Calculated properties

Crystal, Symmetry, System, Theory, Remark, Result, measured
C10H12Cl4CoN2, P-1, -, r2SCAN+rVV10, -, net magnetization 0.099 T, -
K2LiGeCl5, Cmc2_1, -, r2SCAN+rVV10, -, effective mass of electrons along the crystallographic a axis 1.3 m_e; electron effective mass me* along the c direction 1.8 m_e, -
UPb3, Pm-3m, -, DFT-r2SCAN, -, bare conduction-electron plasma energy Ep 5.38 eV; lowest volume plasmon energy Ep 12.95 eV; −ε′/ε″ (633 nm) 0.68; percentage of solar radiation absorbed by an opaque slab 28 %; luminous transmittance T_lum for a 10 nm thin film 21 %; ⟨ε2^inter⟩ (800–2500 nm) 54, -
NaPtAtO6, P312, -, DFT-r2SCAN, -, electron band mass 1.40 m_e, -
C4H9NO3, P2_12_12_1, -, r2SCAN+rVV10, -, electron occupation of the 2p subshell per nitrogen atom 4.0; occupied N 2p band center relative to the valence band maximum -6.67 eV, -
HoAu4, I4/m, -, DFT-r2SCAN, -, mean Bader basin volume V_Bader of Ho 14.0 Å³; mean Bader basin volume V_Bader of Au 20.1 Å³, -
NH4AuBr3, Pmc2_1, -, r2SCAN+rVV10, -, bulk modulus K 22 GPa, -
Gd3AuO6, P-1, at 600 K, DFT-r2SCAN, -, grain-interior phonon thermal conductivity parallel to a at 100 nm grain size 2.2 W/m·K; κL ∥ b (within one 100 nm grain) 2.5 W/m·K; grain-interior phonon thermal conductivity parallel to c at 100 nm grain size 2.0 W/m·K, -
Ti5Ta, P-62m, uniaxial strain ∥ [0001]: +1.2%, r2SCAN+SOC, -, DOS near EF (about ±0.2 eV) 1.355 states/eV per atom; total energy per atom referenced to zero strain 1.452 meV per atom; tension-positive uniaxial stress 2.027 GPa, -
TiW2NbC2, Pm, -, DFT (LDA), -, DOS near EF (about ±0.2 eV) 0.372 states/eV per atom, -
Ba3Al2Ge4, C2/m, -, DFT-r2SCAN, -, "abs. cross section per particle volume (small sphere in water, 400–700 nm) 9.6 μm²/μm³; abs. cross section per particle volume (small sphere in water, 700–1350 nm) 2.8 μm²/μm³", -
CdSe, P6_3mc, Cd(i) center, r2SCAN+rVV10 with HSE06 band edges, further charges may be stable, double donor level (2+/+) above Ev 1.49 eV; double donor level (2+/+) below Ec 0.06 eV; donor level (+/0) above Ev 1.54 eV; donor level (+/0) below Ec 0.02 eV, -
Fm-3m NiSi2(111) on P63mc ZnO(0001)A, -, -, r2SCAN+rVV10, this method failed a lab check: work of separation, W_sep 2.22 J m⁻², -
ScNbNi2Sn2, R3m, -, DFT-r2SCAN, -, phonon free energy Fph(50 K) 34 meV per atom; phonon free energy Fph(100 K) 32 meV per atom; phonon free energy Fph(200 K) 16 meV per atom; phonon free energy Fph(298 K) -10 meV per atom; phonon free energy Fph(600 K) -133 meV per atom; phonon free energy Fph(1000 K) -356 meV per atom, -
ZrTiO4, I4_1md, P = 12 GPa, DFT-PBEsol, -, unit-cell parameter a 6.548 Å; lattice parameter c 6.134 Å; mass per unit volume 5.129 g cm⁻³; average nearest-neighbour interatomic distance 1.938 Å; minimum first-shell coordination distance d_min of Zr 2.019 Å; longest Zr–X distance (X = first-shell neighbor) 2.074 Å, "ZrTiO4 (orthorhombic, Pbcn) at ambient pressure: density 5.15 g/cm³ (theoretical density from unit cell)"
Mn3AlC, Pm-3m, -, DFT-r2SCAN, -, "abs. cross section per particle volume (small sphere in water, 400–700 nm) 15 μm²/μm³; abs. cross section per particle volume (small sphere in water, 700–1350 nm) 5.0 μm²/μm³", -
ZnSn2O5, Cmcm, Er(Zn) center, DFT-HSE06, 4f levels left out, donor level (+/0) above Ev 2.72 eV; donor level (+/0) below Ec 0.02 eV, -
In2TiF6, P-3m1, -, r2SCAN+U, -, calculated VBM–CBM gap 2.84 eV, -
Ca3AuZn, C2/m, -, DFT-r2SCAN, -, mean Bader basin volume V_Bader of Ca 21.0 Å³; mean Bader basin volume V_Bader of Au 45.3 Å³; mean Bader basin volume V_Bader of Zn 38.2 Å³, -
SrMg9Ga2, I4_1/amd, -, DFT-r2SCAN, -, shear elastic modulus 22.5 GPa; Young's modulus (Y) 56.7 GPa; Poisson ratio (ν) 0.26; mass per unit volume 2.65 g cm⁻³; bulk modulus −V(∂P/∂V) 39.6 GPa; universal anisotropy index A^U 0.07, -
Cr2Mn, Cmcm, -, CHGNet 0.3.0 (machine-learned potential), -, lowest Γ-point phonon frequency excluding acoustic modes (imaginary reported as negative) -25.54 1/cm, -
film of YGa on ZnSe(110), -, -, r2SCAN with HSE06 band edges, this method failed its lab check, ΦBn 0.31 eV; ΦBp 1.98 eV, -
LaFeIrGe2, I-4m2, -, DFT-r2SCAN, -, DOS at the Fermi level (SOC included) 0.46 per eV per atom, -
ZrIrCuSn, F-43m, -, DFT-r2SCAN, -, hull distance 97 meV per atom; cohesive energy (E_coh) 5.52 eV/atom; mass per unit volume 11.43 g cm⁻³; formation energy per atom including spin-orbit coupling -0.519 eV/atom, -
Cr3RhTe8, R-3m, -, r2SCAN+rVV10, -, mean Bader basin volume V_Bader of Cr 11.8 Å³; mean Bader basin volume V_Bader of Rh 17.3 Å³; mean Bader basin volume V_Bader of Te 32.8 Å³, -
Ge45As6Se49 glass, -, -, r2SCAN+rVV10, a learned potential made the glass, dens. 4.66 g cm⁻³, -
Na2DyHoTe4, P2/m, -, r2SCAN+rVV10, -, cell volume per atom 30.8 Å3/atom, -
Heusler Cu2ZrAl, Fm-3m, "(110) surface, ending in Cu2ZrAl over Cu2ZrAl", DFT-r2SCAN, -, workfunction 4.39 eV, -
FeGaRuO6, P-31c, -, r2SCAN+U, "metallic, and in good metals electrons carry most of the heat", ratio of bulk modulus to shear modulus 2.13; longitudinal acoustic velocity 7.32 km/s; shear-wave speed cs 3.93 km/s; average acoustic velocity 4.39 km/s; characteristic Debye temperature Θ 602 K; minimum phonon thermal conductivity 1.8 W/m·K, -
Sr4Fe3RuO12, P4/mmm, -, r2SCAN+U, -, Sr 4d partial density of states at the Fermi level per eV per Sr atom 0.005; Fe 3d partial density of states at the Fermi level per eV per Fe atom 0.037; Ru 4d partial density of states at the Fermi level per eV per Ru atom 0.25; O 2p partial density of states at the Fermi level per eV per O atom 0.053, -
TiNb4C4, I4/m, (001) facet, RPBE, -, oxygen adsorption energy calculated with the RPBE functional -1.83 eV, -
CsNpSe2F, P21/m, -, r2SCAN+rVV10, -, hull distance 12 meV per atom; cohesive energy (E_coh) 4.65 eV/atom; mass per unit volume 5.74 g cm⁻³; formation energy per atom including spin-orbit coupling -2.213 eV/atom, -